Calculated properties

[HSE06] a-LaAlO3, substitutional Nb on the Al site, avg. over sites (remark: this method missed its lab check; a learned potential made the glass; only 2 of 6 sites gave a value): +1 → 0 charge transition level above the valence band top, atoms fixed in the relaxed structure of charge state +1 = 5.12 eV, vertical transition level (+1 → 0), depth below the conduction band minimum = 0.22 eV, 0 → -1 charge transition level above the valence band top, atoms fixed in the relaxed structure of charge state 0 = 5.48 eV, vertical transition level (0 → -1), depth below the conduction band minimum = -0.23 eV